{"formula": "Eu3Si2Se6", "sg": "C2/m", "xc": "r2SCAN+rVV10", "density [g/cm³]": 5.04, "energy above competing phases [meV/atom]": 101, "cohesive energy [eV/atom]": 4.45}